Computed values

We ran DFT (r2SCAN) on Ta4VFe3 [Pmmm] and found that its log moment slope with log volume is 2.62 and its hydrostatic bulk modulus is 207 GPa.